DFT results

Task: estimate the dielectric-dependent PBE0 result for amorphous Si0.9Al0.1O1.95 on GaSb (remark: a learned potential made the glass; this method failed its lab check).
Answer: theoretical insulator gap 9.319 eV